## AsAuOS (#4), O vacancy, crystallographic site 2a located at 0.08, -0.08, 0.47
r2SCAN with HSE06 band edges results
remark: further charges may be stable
zero phonon line (electron capture at charge +1): 2.22 eV
relaxation energy (electron capture at charge +1): 0.32 eV
mean phonon energy (electron capture at charge +1): 51 meV
classical barrier to nonradiative capture (electron capture at charge +1): 2.79 eV
emission peak if radiative (electron capture at charge +1): 1.90 eV
emission width at 300 K (electron capture at charge +1): 0.35 eV

## Y₃IrPd₂Al₃ intermetallic (#189)
r²SCAN results
width of hyperbolic range: 0.00 eV
mean interband ε2 from 800 to 2500 nm: 39

## Co₃Pd₅ intermetallic (#123)
r²SCAN results
shear modulus: 70 GPa
Young's modulus: 188 GPa

## CaYAuZn (P4mm)
r²SCAN results
reflectance (450 nm): 40 %
reflectance (550 nm): 47 %
reflectance (633 nm): 59 %
reflectance (650 nm): 62 %

## β-iron tetraphosphide, conduction electrons
r2SCAN+SOC results
remark: The undoped crystal's own electrons and holes change the coefficient by 10 μV/K or more up to 10¹⁸ per cm³ at 900 K, and the second set's often at heavier doping and lower temperature too. Those values hang on the gap, and on giving electrons and holes the same relaxation time. r2SCAN usually makes a gap too narrow
highest power factor over relaxation time (300 K): 22 ×10¹⁰ W/(m K² s)
highest power factor over relaxation time (600 K): 53 ×10¹⁰ W/(m K² s)
highest power factor over relaxation time (900 K): 79 ×10¹⁰ W/(m K² s)

## zinc tungstate (#13)
r²SCAN results
mean on site force constant (Zn): 123 N/m
mean on site force constant (W): 748 N/m
mean on site force constant (O): 259 N/m

## molybdenum silicide (Mo₇Si) (#200)
PBEsol with the coupling to phonons results
Sommerfeld coefficient γ: 33.28 mJ/(mol K²)

## niobium vanadium oxide (NbV₃O₁₀) (#6)
r2SCAN+D3(BJ) results
hole mass (harmonic mean over directions): 2.628 m_e
highest zone-centre vibration of the computed cell: 1097 cm⁻¹

## calcium gallium silicide (CaGaSi) (#194)
r²SCAN results
plasma frequency: 3.61 eV
rms Fermi velocity: 5.24 ×10⁵ m/s
resistivity times mean free path: 20.6 ×10⁻¹⁶ Ω m²
lowest plasma frequency: 3.52 eV
highest plasma frequency: 3.66 eV
resistivity times mean free path along best axis: 19.5 ×10⁻¹⁶ Ω m²

## B₂O₆Pb₂Sr (#147)
r2SCAN+rVV10 results
quadrupole coupling size (O): 3.92 MHz
highest NQR line (O): 1.05 MHz

## fergusonite-type neodymium tantalate
r²SCAN results
depth of the self-trapped electron's level: 1.60 eV
electron self-trapping energy: 0.58 eV

## Co2PtPd (P4/mmm), (110) surface, 9.3 Å film
HSE results
computed band gap: 0.0 eV

## manganese antimonide (MnSb₃) (#204)
r2SCAN+rVV10 results
formation energy: -0.1 eV per atom

## Li2HgBr4 (I-4)
r2SCAN+rVV10 results
electron density of states mass: 0.48 m_e
effective density of conduction states at 300 K: 8.4e+18 per cm³
distance to the next conduction band: 2.95 eV
hole mass: 1.7 m_e
hole density of states mass: 3.7 m_e
effective density of valence states at 300 K: 1.8e+20 per cm³

## La₅GaSn₂ intermetallic (#140)
r²SCAN results
density: 6.38 g/cm³

## lanthanum nickel titanium oxide (La₂NiTiO₆) (#14), (010) slab, 5.5 Å thick
GGA-PBEsol results
surface energy: 1.1 J/m²

## CaPdF5 (C2/c)
r²SCAN results
energy above hull: 23 meV/atom
cohesive energy: 4.15 eV/atom
density: 3.72 g/cm³

## CaZnPb2As4 (I-4)
AK13 results
electron effective mass: 0.11 electron masses

## batisite (BaNa₂O₁₄Si₄Ti₂) (#46)
r²SCAN results
remark: signs depend on the cell's orientation
second-harmonic coefficient (d33): -5.83 pm/V
second-harmonic coefficient (d31): -2.68 pm/V
second-harmonic coefficient (d32): -2.35 pm/V

## VNiPt intermetallic (#44)
r²SCAN results
elastic constant (C11): 430 GPa
elastic constant (C12): 215 GPa
elastic constant (C13): 119 GPa
elastic constant (C22): 317 GPa
elastic constant (C23): 227 GPa
elastic constant (C33): 420 GPa

## cesium hexabromotungstate(IV) (#225)
r2SCAN+U+rVV10 results
bulk modulus: 16 GPa

## Sr2SiO4 (Fddd)
HSE results
lowest optical phonon at the zone centre (negative if imaginary): 70.66 cm⁻¹

## RbLi2BiCl6 (R-3)
r2SCAN+rVV10 results
elastic constant (C11): 35.3 GPa
elastic constant (C12): 12.1 GPa
elastic constant (C13): 8.9 GPa
elastic constant (C33): 24.4 GPa
elastic constant (C44): 6.1 GPa
elastic constant (C14): -1.1 GPa

## Heusler Ru₂SnZr, temperature: 600 K
r²SCAN results
median free path (heat carriers): 17 nm
median speed (heat carriers): 2.3 km/s
median lifetime (heat carriers): 8.0 ps